Computed values

FrAgThS3 in Cmcm / r2SCAN+rVV10 shifted to the HSE06 gap / E$_{onset}$ (direct absorption, α = 1/μm): 3.59 eV / calculated optical absorption onset relative to E$_g$: 0.30 eV / E$_{onset}$ (direct absorption, α = 10/μm): 3.92 eV / α at 589 nm (direct transitions only): 0.00 per μm / ideal solar cell efficiency for a 0.5 μm thick absorber with direct absorption only: 1.1 %